intermetallic NiAgIn [P6_3/mmc] | PBE | unit-cell volume (6 atoms): 102.2 Å³ | volume per atom: 17.04 Å³
La3Si2 (lanthanum silicide) [P4/mbm] | HSEsol | unit-cell volume (10 atoms): 274.1 Å³
CdCaOS [Pmm2] | r2SCAN | cell volume V: 146.7 Å³ | number of formula units Z: 2 | volume per atom: 18.34 Å³
CsAuI2 [Pnma] | r2SCAN+rVV10 | cell volume V: 691.5 Å³ | number of formula units Z: 4 | volume per atom: 43.22 Å³